Computed values

orthorhombic Fe5Ga3 (221) surface (Cmmm) | DFT (r2SCAN) | r²SCAN adsorption energy E_ads of molecularly adsorbed N2 -0.31 eV
rhombohedral La2Ni2Se (01-15) surface (R-3m) | DFT (r2SCAN) | r²SCAN adsorption energy E_ads of molecularly adsorbed N2 -0.86 eV